r2SCAN predicts that Ti3CrC in P21/m has a unit cell volume of 1122 Å³, a number of formula units Z of 16 and a volume per atom of 14.02 Å³.
HSE06 gives monoclinic Bi1 Br1 Mn1 S2 in C2/m (remark: not the ground state) a unit cell volume (Z = 4) of 483.0 Å³.